DFT results

## Nb<sub>2</sub>BaO<sub>4</sub> (Pbcm, #57), substitutional Cl impurity at the O site (ClO), crystallographic site 4d, (x, y, z) = (0.48, 0.65, 0.25)
DD-RSH-CAM results
donor level (+1/0) above E<sub>v</sub>: 0.70 eV
donor level (+1/0) below E<sub>c</sub>: 0.86 eV
acceptor level (0/-1) above E<sub>v</sub>: 0.79 eV
acceptor level (0/-1) below E<sub>c</sub>: 0.77 eV

## Si, Au-H pair (Au<sub>Si</sub>–H<sub>i</sub>)
DFT (r2SCAN) results
remark: at or just beyond a band edge in HSE06
double donor level (+2/+1) above E<sub>v</sub>: -0.18 eV

## ScVO4 (Cmcm), N on O's site, site 8g at 0.24 0.98 0.25
r2SCAN with HSE06 band edges results
donor level (+1/0) above E<sub>v</sub>: 1.20 eV
donor level (+1/0) below E<sub>c</sub>: 3.42 eV
acceptor level (0/-1) above E<sub>v</sub>: 2.20 eV
acceptor level (0/-1) below E<sub>c</sub>: 2.43 eV

## Ba2YTaO6 (I4/m), O vacancy, site 4e at 0 0 0.26
r2SCAN with HSE06 band edges results
remark: further charges may be stable
double donor level (+2/+1) above E<sub>v</sub>: 3.50 eV
double donor level (+2/+1) below E<sub>c</sub>: 1.56 eV
donor level (+1/0) above E<sub>v</sub>: 4.31 eV
donor level (+1/0) below E<sub>c</sub>: 0.75 eV

## Y<sub>2</sub>CaO<sub>4</sub> (Cmcm, #63), O self-interstitial (O<sub>i</sub>)
r2SCAN with HSE06 band edges results
donor level (+1/0) above E<sub>v</sub>: 0.86 eV
donor level (+1/0) below E<sub>c</sub>: 3.86 eV
transition level (0/-2) above E<sub>v</sub>: 2.76 eV
transition level (0/-2) below E<sub>c</sub>: 1.97 eV

## ZnMgSe<sub>2</sub> (Pmc2<sub>1</sub>, #26), substitutional Li impurity at the Mg site (LiMg)
r2SCAN+rVV10 with HSE06 band edges results
remark: further charges may be stable
acceptor level (0/-1) above E<sub>v</sub>: 0.59 eV
acceptor level (0/-1) below E<sub>c</sub>: 2.41 eV

## UO3 (Pm-3m), U vacancy
hybrid DFT (HSE06) results
remark: The perfect crystal gains by a distortion that a defect or a carrier set off in another calculation, so it is probably unstable at 0 K, and these numbers are for the undistorted form
transition level (-2/-6) above E<sub>v</sub>: 2.00 eV
transition level (-2/-6) below E<sub>c</sub>: 1.24 eV

## ZnCd<sub>3</sub>Te<sub>4</sub> (I-42m, #121), vacancy on the Zn sublattice (VZn)
r2SCAN+rVV10 with HSE06 band edges results
acceptor level (0/-1) above E<sub>v</sub>: 0.33 eV
acceptor level (0/-1) below E<sub>c</sub>: 1.38 eV
double acceptor level (-1/-2) above E<sub>v</sub>: 0.46 eV
double acceptor level (-1/-2) below E<sub>c</sub>: 1.26 eV

## Al<sub>2</sub>Ca<sub>4</sub>Si<sub>2</sub>O<sub>11</sub> (C2, #5), vacancy on the Ca sublattice (VCa), Wyck. 2a, frac. coords. 0 0 0
DD-RSH-CAM results
acceptor level (0/-1) above E<sub>v</sub>: 1.63 eV
acceptor level (0/-1) below E<sub>c</sub>: 6.75 eV
double acceptor level (-1/-2) above E<sub>v</sub>: 2.57 eV
double acceptor level (-1/-2) below E<sub>c</sub>: 5.82 eV

## melt-quenched amorphous La<sub>0.2</sub>Al<sub>0.2</sub>O<sub>0.6</sub>, substitutional Si impurity at the O site (SiO), averaged over sites
hybrid DFT (HSE06) results
remark: this method failed its lab check; a learned potential made the glass
transition level (+2/-2) above E<sub>v</sub>: 4.03 eV
transition level (+2/-2) below E<sub>c</sub>: 1.24 eV

## Ga<sub>3</sub>InO<sub>6</sub> (Cm, #8), H interstitial defect (H<sub>i</sub>)
hybrid DFT (HSE06) results
remark: The perfect crystal gains by a distortion that a defect or a carrier set off in another calculation, so it is probably unstable at 0 K, and these numbers are for the undistorted form
donor level (+1/0) above E<sub>v</sub>: 3.33 eV
donor level (+1/0) below E<sub>c</sub>: 0.02 eV

## La<sub>5</sub>Li<sub>5</sub>Si<sub>4</sub>N<sub>12</sub> (P-4b2, #117), substitutional Al impurity at the Si site (AlSi)
r2SCAN with HSE06 band edges results
remark: further charges may be stable
acceptor level (0/-1) above E<sub>v</sub>: 0.74 eV
acceptor level (0/-1) below E<sub>c</sub>: 2.80 eV

## hexagonal La<sub>2</sub>O<sub>3</sub> (P-3m1, #164), substitutional Cr impurity at the La site (CrLa)
hybrid DFT (HSE06) results
acceptor level (0/-1) above E<sub>v</sub>: 3.40 eV
acceptor level (0/-1) below E<sub>c</sub>: 1.88 eV
double acceptor level (-1/-2) above E<sub>v</sub>: 4.38 eV
double acceptor level (-1/-2) below E<sub>c</sub>: 0.90 eV
triple acceptor level (-2/-3) above E<sub>v</sub>: 4.67 eV
triple acceptor level (-2/-3) below E<sub>c</sub>: 0.61 eV

## HfSiO<sub>4</sub> (I4<sub>1</sub>/amd, #141), Ti-vacancy pair (TiHf–VSi)
PBE0 results
remark: Ti_Hf–v_Si(-4) may not be converged; the host may rearrange around Ti_Hf–v_Si(-5); Ti_Hf–v_Si(-5) may not be converged; Ti_Hf–v_Si can rearrange into a lower defect
transition level (-4/-5) above E<sub>v</sub>: 6.27 eV

## ScAgSe<sub>2</sub> (P-3m1, #164), substitutional As impurity at the Se site (AsSe)
r2SCAN with HSE06 band edges results
acceptor level (0/-1) above E<sub>v</sub>: 0.21 eV
acceptor level (0/-1) below E<sub>c</sub>: 1.31 eV

## Ba3Si2B6O16 (P-1), F on O's site, site 2i at 0.2 0.32 0.99
hybrid DFT (HSE06) results
transition level (+1/-1) above E<sub>v</sub>: 4.76 eV
transition level (+1/-1) below E<sub>c</sub>: 2.61 eV

## BeGeN<sub>2</sub> (Pna2<sub>1</sub>, #33), vacancy on the Ge sublattice (VGe)
hybrid DFT (HSE06) results
remark: further charges may be stable
donor level (+1/0) above E<sub>v</sub>: 1.79 eV
donor level (+1/0) below E<sub>c</sub>: 3.24 eV
acceptor level (0/-1) above E<sub>v</sub>: 2.23 eV
acceptor level (0/-1) below E<sub>c</sub>: 2.79 eV
double acceptor level (-1/-2) above E<sub>v</sub>: 2.50 eV
double acceptor level (-1/-2) below E<sub>c</sub>: 2.53 eV

## wurtzite GaN (P63mc), In on Ga's site next to Mn on Ga's site
DFT (r2SCAN) results
double donor level (+2/+1) above E<sub>v</sub>: 0.38 eV
donor level (+1/0) above E<sub>v</sub>: 0.80 eV
acceptor level (0/-1) above E<sub>v</sub>: 1.56 eV

## Ba<sub>3</sub>P<sub>2</sub>Se<sub>8</sub> (P2<sub>1</sub>/c, #14), substitutional As impurity at the Se site (AsSe), Wyck. 4e, frac. coords [0.12, 0.55, 0.15]
hybrid DFT (HSE06) results
remark: further charges may be stable
double donor level (+2/+1) above E<sub>v</sub>: 0.09 eV
double donor level (+2/+1) below E<sub>c</sub>: 1.95 eV
transition level (+1/-1) above E<sub>v</sub>: 0.90 eV
transition level (+1/-1) below E<sub>c</sub>: 1.14 eV

## monoclinic HfO2 (P21/c), Sn on Hf's site next to W on Hf's site
hybrid DFT (HSE06) results
triple acceptor level (-2/-3) above E<sub>v</sub>: 5.44 eV
triple acceptor level (-2/-3) below E<sub>c</sub>: 0.25 eV

## Ba2Ca(BO3)2 (C2/m), Li on Ca's site
hybrid DFT (HSE06) results
remark: further charges may be stable
acceptor level (0/-1) above E<sub>v</sub>: 0.67 eV
acceptor level (0/-1) below E<sub>c</sub>: 5.23 eV

## B-Ta2O5 (C2/c), Mo on Ta's site
hybrid DFT (HSE06) results
triple acceptor level (-2/-3) above E<sub>v</sub>: 4.65 eV
triple acceptor level (-2/-3) below E<sub>c</sub>: 0.06 eV

## Rb<sub>3</sub>GePSe<sub>7</sub> (P-1, #2), substitutional Br impurity at the Se site (BrSe), Wyckoff site 2i, x = 0.47, y = 0.48, z = 0.7
r2SCAN+rVV10 with HSE06 band edges results
acceptor level (0/-1) above E<sub>v</sub>: 1.40 eV
acceptor level (0/-1) below E<sub>c</sub>: 1.10 eV

## BeCdSe<sub>2</sub> (Pna2<sub>1</sub>, #33), vacancy on the Se sublattice (VSe), Wyck. 4a, frac. coords. 0.11 0.15 0.6
r2SCAN with HSE06 band edges results
transition level (+2/0) above E<sub>v</sub>: 1.18 eV
transition level (+2/0) below E<sub>c</sub>: 1.64 eV

## BiPO4 (P21/m), interstitial H
hybrid DFT (HSE06) results
transition level (+1/-1) above E<sub>v</sub>: 3.93 eV
transition level (+1/-1) below E<sub>c</sub>: 1.35 eV

## Hf<sub>2</sub>N<sub>2</sub>Se (P6<sub>3</sub>/mmc, #194), substitutional Nb impurity at the Hf site (NbHf)
hybrid DFT (HSE06) results
donor level (+1/0) above E<sub>v</sub>: 1.46 eV
donor level (+1/0) below E<sub>c</sub>: 0.01 eV

## monoclinic AlNbO4 (C2/m), Nb vacancy
hybrid DFT (HSE06) results
triple donor level (+3/+2) above E<sub>v</sub>: 0.78 eV
triple donor level (+3/+2) below E<sub>c</sub>: 4.34 eV
double donor level (+2/+1) above E<sub>v</sub>: 1.01 eV
double donor level (+2/+1) below E<sub>c</sub>: 4.10 eV
donor level (+1/0) above E<sub>v</sub>: 1.49 eV
donor level (+1/0) below E<sub>c</sub>: 3.63 eV

## BeCd<sub>4</sub>Se<sub>5</sub> (I-4, #82), vacancy on the Cd sublattice (VCd)
hybrid DFT (HSE06) results
remark: further charges may be stable
transition level (+2/0) above E<sub>v</sub>: 0.45 eV
transition level (+2/0) below E<sub>c</sub>: 1.52 eV
transition level (0/-2) above E<sub>v</sub>: 0.86 eV
transition level (0/-2) below E<sub>c</sub>: 1.12 eV

## Mg3TeO6 (R3), F on O's site, site 9b at 0.05 0.37 0.28
hybrid DFT (HSE06) results
donor level (+1/0) above E<sub>v</sub>: 3.83 eV
donor level (+1/0) below E<sub>c</sub>: 1.21 eV
acceptor level (0/-1) above E<sub>v</sub>: 4.08 eV
acceptor level (0/-1) below E<sub>c</sub>: 0.96 eV

## 21R-SiC (R3m), Ni on Si's site, site 3a at 0 0 0.24
r2SCAN with HSE06 band edges results
double donor level (+2/+1) above E<sub>v</sub>: 0.29 eV
double donor level (+2/+1) below E<sub>c</sub>: 2.45 eV
donor level (+1/0) above E<sub>v</sub>: 0.79 eV
donor level (+1/0) below E<sub>c</sub>: 1.95 eV
acceptor level (0/-1) above E<sub>v</sub>: 1.48 eV
acceptor level (0/-1) below E<sub>c</sub>: 1.26 eV

## Sb<sub>4</sub>Se<sub>3</sub>S<sub>3</sub> (P2<sub>1</sub>/m, #11), vacancy on the Se sublattice (VSe), Wyck. 2e, frac. coords [0.82, 0.25, 0.71]
DD-RSH-CAM results
remark: further charges may be stable
transition level (+2/0) above E<sub>v</sub>: 1.09 eV
transition level (+2/0) below E<sub>c</sub>: 0.43 eV

## BaAsSe<sub>3</sub> (P2<sub>1</sub>/c, #14), substitutional Cl impurity at the Se site (ClSe), Wyck. 4e, frac. coords [0.13, 0.19, 0.95]
hybrid DFT (HSE06) results
remark: further charges may be stable
transition level (+1/-1) above E<sub>v</sub>: 1.17 eV
transition level (+1/-1) below E<sub>c</sub>: 1.25 eV